Experimentally, FeV2O4 (spinel, Fd-3m) has a saturation moment per atom of 0.279 μB (4.2 K). At the r²SCAN+U level, tetragonal iron vanadium oxide (FeV2O4) (I4_1/a, tetragonal) shows a magnetic moment per atom of 0.00 μB per atom. At the vdW-DF3-opt2 level, Ta2B2As (R-3m) shows a magnetic moment per atom of 0.00 μB per atom.